{"formula": "Li6Cu2ZnGe3", "sg": "Imm2", "xc": "r2SCAN+rVV10", "polarization contrast in reflectance at 633 nm [points]": 6, "a* minus b* in the CIE L*a*b* colour space": 58}
{"formula": "Y3Te4", "sg": "C2/m", "xc": "r2SCAN+rVV10", "polarization contrast in reflectance at 633 nm [points]": 6, "average interband ε_2 from 800 to 2500 nm": 2.5, "spectrally averaged (700–1350 nm) volume-normalised absorption of a small nanosphere in water [μm² per μm³]": 10.7, "spectrally averaged (400–700 nm) volume-normalised absorption of a small nanosphere in water [μm² per μm³]": 7.2}